Computed values

| Formula | Space group | Theory | Remark | Result |
|---|---|---|---|---|
| Cd2TeSe | P-4m2 | HSEsol | - | magnetic moment 0.00 μB/formula unit |
| HoAgSe2 | I-42d | DFT-r2SCAN | 4f moments left out | total magnetic moment per formula unit 0.00 μB |